Calculated properties

We ran r2SCAN+rVV10 on bilayer 1T-TaS2 and found that its interlayer normal stiffness is 72.8 GPa/nm, its shear stiffness per unit area is 23.6 GPa/nm and its interlayer gap d_gap (nucleus to nucleus) is 2.94 Å.
We ran r2SCAN+rVV10 on the CdInGaS4 homobilayer and found that its interlayer normal stiffness is 45.2 GPa/nm, its shear stiffness per unit area is 8.8 GPa/nm and its interlayer gap d_gap (nucleus to nucleus) is 3.050 Å.
When the InSiSe3 homobilayer is calculated with r2SCAN+rVV10, the interlayer normal stiffness is 46.3 GPa/nm, the shear stiffness per unit area is 11.4 GPa/nm and the interlayer gap d_gap (nucleus to nucleus) is 3.262 Å.